DFT results

FeScAlVN4 (space group Pc, #7) by r2SCAN => largest atomic moment 3.10 μB, magnetisation 0.16 T, size of the spin polarisation at Fermi level 39 %, lead of parallel spins over the best other order -45 meV per magnetic atom
K2Pd2USe4 (space group C2/m) by r2SCAN+rVV10 => volume 24.7 Å³/atom